Computed values

- ZrGe2Si3O12 (P1): r2SCAN volume of the unit cell (18 atoms) 251.7 Å³
- Sr2NiGaO5 (Ima2): PBE+U volume of the unit cell 496.1 Å³, number of atoms in the cell 36